First-principles data

| formula | symmetry | method | electron-phonon interaction constant λel-ph | share of the total EPC constant due to the three lowest-frequency phonon branches [%] | superconducting transition temperature [K] | anisotropic Tc [K] | phonon-enhanced Sommerfeld coefficient [mJ/(K² mol of formula units)] | N_↑(EF) + N_↓(EF) [per eV per atom] |
|---|---|---|---|---|---|---|---|---|
| Sc3P2 | Pnma | r²SCAN | 0.22 | 10 | 0.00 | 0.00 | 7.2 | 0.50 |